Simulation summary

Crystal  Space group  Method  Result
hcp Co  P63/mmc  MACE-MPA-0 (machine-learned potential)  unit cell volume (2 atoms) 21.73 Å³
orthorhombic ZrAu3 intermetallic  No. 59  r²SCAN+rVV10  unit cell volume (Z = 2) 144.0 Å³
cubic indium phosphide  No. 216  PET-OMat-S (machine-learned potential)  unit cell volume 211.7 Å³; number of atoms in the cell 8; volume per atom 26.46 Å³
orthorhombic CdHg3Se2Te2  No. 35  r²SCAN  unit cell volume 519.0 Å³; number of atoms in the cell 16
rhombohedral ZrWSiN  No. 160  LDA  unit cell volume (hexagonal axes, Z = 3) 164.7 Å³
triclinic copper iron fluoride CuFeF5  No. 2  PBE  unit cell volume 181.4 Å³; number of formula units Z 2; volume per atom 12.96 Å³
AlGeSb  R-3m  SG4  unit cell volume (hexagonal axes) 490.6 Å³; number of atoms in the cell 18
tetragonal scheelite bismuth vanadate  -  PBEsol  unit cell volume (24 atoms) 302.0 Å³